{"formula": "ZnGdSi", "sg": "P-6m2", "xc": "phonons alone in PBEsol, with the spins held in order, at 300 K", "phonon-limited electron MFP at 300 K [nm]": 6.2, "phonon contribution to the electrical resistivity at 300 K [uOhm cm]": 31.76}